Crystal  Symmetry  Theory  Result
YRh4CuSn2  R-3m, No. 166  DFT-r2SCAN  resistivity times mean free path along worst axis 38.8 ×10⁻¹⁶ Ω m²
ZrO2 (zirconium(IV) oxide)  Pnma, No. 62  DFT-r2SCAN  mean Bader basin volume (Zr) 10.0 Å³; mean Bader basin volume (O) 12.9 Å³
Cs2Rb3F5  C2/m  DFT-HSE06  computed least direct gap 7.24 eV; computed band gap with spin-orbit coupling 7.16 eV
Pd2Pt3Cu2  C2/m, No. 12  DFT-r2SCAN  states at Fermi level with spin-orbit coupling 0.96 per eV per atom
RbK2LaCl6  R3  r²SCAN+rVV10  formation energy -2.48 eV per atom
CaZnGa2  Cmcm, No. 63  DFT-r2SCAN  states at the Fermi level per eV per atom of its element (Ca 3d) 0.38; states at the Fermi level per eV per atom of its element (Zn 3d) 0.014; states at the Fermi level per eV per atom of its element (Ga 4s) 0.070; states at the Fermi level per eV per atom of its element (Ga 4p) 0.31
La4Ir2In5  P2/m, No. 10  DFT-r2SCAN  resistivity times mean free path along worst axis 27.7 ×10⁻¹⁶ Ω m²
CaLaGa2  P4/mmm, No. 123  DFT-r2SCAN  permittivity at 633 nm (ε1) -7.7; permittivity at 633 nm (ε2) 28